Task: estimate the DFT-r2SCAN result for La12Si5Bi in Immm.
Answer: electrons per atom (filled shells, Bi 6s) 1.6, band centre from the Fermi level (filled shells, Bi 6s) -10.93 eV, electrons per atom (filled shells, Bi 6p) 3.7 and band centre from the Fermi level (filled shells, Bi 6p) -2.54 eV

Task: estimate the DFT-r2SCAN result for cubic zinc monoselenide (remark: signs depend on the cell's orientation).
Answer: electrons' part of the Pockels coefficient (r41) -2.27 pm/V

Task: estimate the DFT (LDA) result for Sc4Ga2N in I4/mmm.
Answer: density of states within about 0.2 eV of the Fermi level 0.579 states/eV per atom

Task: estimate the DFT-r2SCAN result for NbIr4Al5 in P4/mmm.
Answer: states at the Fermi level 0.20 per eV per atom

Task: estimate the MACE-MPA-0 (machine-learned potential) result for CaCuN in P42/mmc.
Answer: lowest optical phonon at the zone centre (negative if imaginary) 86.12 cm⁻¹

Q: What does r2SCAN+rVV10 give for a cubic Rb2Se(110)/cubic GaAs(110) junction?
A: The work of separation is 0.605 J/m², the shortest distance across is 2.45 Å and the interface dipole is -2.71 eV.

Task: estimate the DFT-HSE06 result for Na2SiTeO6 in R3.
Answer: theoretical band gap 5.26 eV

Task: estimate the DFT-r2SCAN result for ZrTaAlC in P-6m2.
Answer: mean Bader charge (Zr) 1.48 e, mean Bader charge (Ta) 1.14 e, mean Bader charge (Al) -0.57 e and mean Bader charge (C) -2.05 e

Q: What does DFT-r2SCAN give for amorphous Fe60B32Ta8 (remark: a learned potential made the glass)?
A: The density is 8.388 g/cm³ and the formation energy is -0.046 eV/atom.

Q: What does DFT-r2SCAN give for Y2Rh3Al in R-3m?
A: The electrons per atom (filled shells, Y 4d) is 2.0, the band centre from the Fermi level (filled shells, Y 4d) is -2.54 eV, the electrons per atom (filled shells, Rh 4d) is 8.4, the band centre from the Fermi level (filled shells, Rh 4d) is -2.52 eV, the electrons per atom (filled shells, Al 3p) is 2.1 and the band centre from the Fermi level (filled shells, Al 3p) is -3.21 eV.

Task: estimate the optB88-vdW result for a neutral Te vacancy in Cd4Hg2Se5Te in P3m1 (48-atom cell, from the pure elements) (remark: doubtful: it includes the strain energy of another functional's geometry).
Answer: defect formation energy 1.65 eV

Task: estimate the r2SCAN+rVV10 result for PdTeI2 in P-1.
Answer: shear modulus 10.8 GPa, Young's modulus 27.5 GPa, Poisson ratio 0.28, density 6.47 g/cm³, hydrostatic bulk modulus 17.0 GPa and universal anisotropy index 3.9

Task: estimate the HISS result for Na replacing Si in dizirconium silicide (Zr2Si) in I4/mcm (12.5% Na).
Answer: density of states within about 0.4 eV of the Fermi level 0.384 states/eV per atom

Task: estimate the r2SCAN shifted to the HSE06 gap result for La3PtGa5O14 in P321.
Answer: refractive index at 589 nm (across c) 1.97 and refractive index at 589 nm (along c) 2.02

Task: estimate the DFT-HSE06 result for Cs2RbCaF5 in Immm.
Answer: theoretical band gap 7.45 eV

Q: What does DFT-r2SCAN give for Sc3Ru5Si2 in P4/mbm?
A: The mean interband ε2 from 800 to 2500 nm is 28.